Computed values

Within a thermal average over PBEsol's bands (fitted to HSE06's, with spin-orbit coupling), tetragonal AgGaAl₂As₂Te₂ (space group P4̄m2) (carriers: electrons) is found to have an electrons' conductivity mass on HSE06's bands of 0.145 mₑ.